{"compound": "Mo₂Ni intermetallic", "space_group": "I4/mcm", "method": "DFT-PBEsol", "unit cell volume [Å³]": 164.4, "number of atoms in the cell": 12}
{"compound": "niobium boride Nb₂B₃", "space_group": "Cmcm", "method": "DFT-PBEsol", "unit cell volume (Z = 4) [Å³]": 198.6}
{"compound": "NiCdBi intermetallic", "space_group": "F-43m", "method": "r²SCAN+rVV10", "unit cell volume [Å³]": 247.2, "number of formula units Z": 4, "volume per atom [Å³]": 20.60}
{"compound": "CsNa₂Bi intermetallic", "space_group": "R3m", "method": "DFT-HSE06", "unit cell volume (hexagonal axes) [Å³]": 543.2, "number of formula units Z": 3}
{"compound": "ClLi₂RbSe", "space_group": "I4mm", "method": "r²SCAN+rVV10", "unit cell volume [Å³]": 235.0, "number of formula units Z": 2}
{"compound": "titanium cobalt silicide TiCoSi", "space_group": "P-62m", "method": "DFT (LDA)", "unit cell volume [Å³]": 110.2, "number of formula units Z": 3, "volume per atom [Å³]": 12.24}
{"compound": "Nb₁₃W₃ intermetallic", "space_group": "Amm2", "method": "DFT-r2SCAN", "unit cell volume [Å³]": 561.3, "number of formula units Z": 2}
{"compound": "thallium copper hafnium telluride TlCuHfTe₃", "space_group": "Cmcm", "method": "r²SCAN+rVV10", "unit cell volume [Å³]": 665.3, "number of atoms in the cell": 24}
{"compound": "gold tin antimonide Au₄Sn₃Sb", "space_group": "Pmm2", "method": "r²SCAN+D3(BJ)-ATM", "unit cell volume [Å³]": 175.7, "number of formula units Z": 1}
{"compound": "Ba₄BiO₁₀Sb₃", "space_group": "P1", "method": "DFT-PBEsol", "unit cell volume [Å³]": 319.7, "number of formula units Z": 1}
{"compound": "Ba₆N₂Si₅", "space_group": "Pmmn", "method": "DFT-r2SCAN", "unit cell volume [Å³]": 743.6, "number of formula units Z": 2, "volume per atom [Å³]": 28.60}
{"compound": "Zr2SbN2", "space_group": "P-3m1", "method": "DFT-r2SCAN", "unit cell volume [Å³]": 84.55, "number of atoms in the cell": 5}
{"compound": "GeZrO3", "space_group": "Pm-3m", "method": "DFT (LDA)", "unit cell volume (5 atoms) [Å³]": 66.84, "volume per atom [Å³]": 13.37}
{"compound": "YScRu₂ intermetallic", "space_group": "Fm-3m", "method": "DFT-r2SCAN", "unit cell volume [Å³]": 285.4, "number of atoms in the cell": 16}
{"compound": "magnesium beryllium selenide MgBe₂Se₃", "space_group": "Cmc2₁", "method": "r²SCAN+rVV10", "unit cell volume (24 atoms) [Å³]": 472.6}
{"compound": "Ca2Fe2Ge2C", "space_group": "C2/m", "method": "DFT-PBEsol", "unit cell volume [Å³]": 226.5, "number of atoms in the cell": 14, "volume per atom [Å³]": 16.18}
{"compound": "V3Sn2Se2", "space_group": "C2", "method": "DFT-r2SCAN", "unit cell volume [Å³]": 275.0, "number of formula units Z": 2, "volume per atom [Å³]": 19.64}
{"compound": "rock-salt NaBr", "space_group": "Fm-3m", "method": "DFT-PBE", "unit cell volume [Å³]": 220.6, "number of formula units Z": 4}
{"compound": "zirconium titanium silicide ZrTi₃Si₄", "space_group": "Pm", "method": "PET-OMat-S (machine-learned potential)", "unit cell volume [Å³]": 125.6, "number of formula units Z": 1}
{"compound": "BaSrWO5", "space_group": "P21/m", "method": "DFT-r2SCAN", "unit cell volume [Å³]": 277.8, "number of atoms in the cell": 16}
{"compound": "InGaSb2", "space_group": "Pmn21", "method": "DFT-PBEsol", "unit cell volume [Å³]": 252.1, "number of formula units Z": 2, "volume per atom [Å³]": 31.52}
{"compound": "2H-tantalum diselenide", "method": "r²SCAN+D3(BJ)", "unit cell volume [Å³]": 133.5, "number of atoms in the cell": 6}
{"compound": "cadmium hafnium bromide CdHfBr₆", "space_group": "R3", "method": "PBE+D3(BJ)", "unit cell volume (hexagonal axes) [Å³]": 746.1, "number of formula units Z": 3}
{"compound": "Na₂S₂SeTeY₂", "space_group": "Amm2", "method": "DFT (LDA)", "unit cell volume [Å³]": 377.5, "number of atoms in the cell": 16}
{"compound": "magnesium cadmium zinc oxide MgCd₄ZnO₆", "space_group": "Pm", "method": "SevenNet-l3i5 (machine-learned potential)", "unit cell volume [Å³]": 225.5, "number of atoms in the cell": 12}
{"compound": "rock-salt cadmium(II) sulfide", "space_group": "Fm-3m", "method": "DFT-PBEsol", "unit cell volume [Å³]": 158.0, "number of formula units Z": 4}
{"compound": "Ca₂Ag₃ intermetallic", "space_group": "P-3m1", "method": "DFT-r2SCAN", "unit cell volume [Å³]": 130.8, "number of atoms in the cell": 5}
{"compound": "Mn₃Pt intermetallic", "space_group": "Pm-3m", "method": "rMS-RPBEl", "remark": "not the ground state; doubtful", "unit cell volume [Å³]": 48.25, "number of formula units Z": 1, "volume per atom [Å³]": 12.06}
{"compound": "K₂O₈PbSe₂", "space_group": "R-3m", "method": "DFT-PBEsol", "unit cell volume (hexagonal axes, Z = 3) [Å³]": 593.3}
{"compound": "KTaO3", "space_group": "Pm-3m", "method": "LAK", "unit cell volume (Z = 1) [Å³]": 64.30, "volume per atom [Å³]": 12.86}
{"compound": "Ge3Si5", "space_group": "Cmm2", "method": "GFN1-xTB (tight binding)", "unit cell volume (16 atoms) [Å³]": 365.1}
{"compound": "F₄Na₂OSTe", "space_group": "Cm", "method": "SevenNet-l3i5+D3(BJ) (machine-learned potential)", "unit cell volume [Å³]": 300.0, "number of formula units Z": 2}